DFT results

Ti4AgZn (P4/mmm) was studied in r²SCAN, where its cell volume (Z = 1) equals 99.48 Å³.

Within r²SCAN, PdCu9Au2 (P4/mmm) is found to have a conventional cell volume of 153.5 Å³, a number of atoms in the cell of 12 and a volume per atom of 12.79 Å³.

Within PBEsol+D3, BaAu2AgZn2 (P-3m1) is found to have a conventional cell volume (6 atoms) of 125.4 Å³.

Within r2SCAN+rVV10, BaZnGe (P63/mmc) is found to have a conventional cell volume of 163.0 Å³ and a number of atoms in the cell of 6.